With r²SCAN, we obtain for VCr2AlB4 (Pmmm) a total magnetic moment of 0.00 μB per formula unit.